According to DFT (r2SCAN), Ca2Rh3CuSb4 in P-4m2 has a nearest-neighbour Rh–Sb distance of 2.59 angstrom, a nearest-neighbour Cu–Sb distance of 2.63 angstrom and a nearest-neighbour Ca–Rh distance of 3.40 angstrom.